| compound | symmetry | theory | computed least direct gap by G0W0, before the exciton [eV] |
|---|---|---|---|
| orthorhombic RbPO3 | Pnma, No. 62 | G0W0 from r2SCAN | 8.71 |